Simulation summary

[DFT-PBEsol] orthorhombic copper silicide (Cu5Si) (Cmmm, no. 65): lowest Γ-point phonon frequency excluding acoustic modes (imaginary reported as negative) = 144.0 cm^-1
[DFT-PBEsol] Na2LiSbSe4 (I-4), on the lattice of Na2LiPSe4: lowest Γ-point phonon frequency excluding acoustic modes (imaginary reported as negative) = -35.45 cm^-1
[PET-OMAD-S+D3(BJ) (machine-learned potential)] alpha-Bi2Se3, -4.5% axial strain in the [0001] direction: lowest Γ-point phonon frequency excluding acoustic modes (imaginary reported as negative) = 46.50 cm^-1
[DFT-PBEsol] hexagonal Mo-Pd compound MoPd3 (P63/mmc, no. 194): lowest Γ-point phonon frequency excluding acoustic modes (imaginary reported as negative) = 98.95 cm^-1
[DFT-PBEsol] AgCl (P63mc): lowest Γ-point phonon frequency excluding acoustic modes (imaginary reported as negative) = 15.41 cm^-1
[DFT-PBEsol] orthorhombic titanium tungsten boride (TiWB) (Cmcm, no. 63): lowest Γ-point phonon frequency excluding acoustic modes (imaginary reported as negative) = 148.4 cm^-1, λ = 0.287, electronic mean free path ℓ at room temperature = 9.913 nm
[DFT-r2SCAN] cubic barium scandium tantalum oxide (Ba2ScTaO6) (Fm-3m, no. 225), lattice fixed to that of Ba2FeTaO6: lowest Γ-point phonon frequency excluding acoustic modes (imaginary reported as negative) = 107.8 cm^-1
[DFT-HSE06] cubic Ba-Au compound Ba2Au (Fm-3m, no. 225): lowest Γ-point phonon frequency excluding acoustic modes (imaginary reported as negative) = 67.28 cm^-1